Calculated properties

Calculations on interstitial He in Na2SiO3 (Cmc21) with DFT (r2SCAN) (remark: in a cell of 24 atoms) yield a single-atom helium binding energy in the host of -0.58 eV and a change in cell volume induced by one extra helium atom of 4.0 Å3.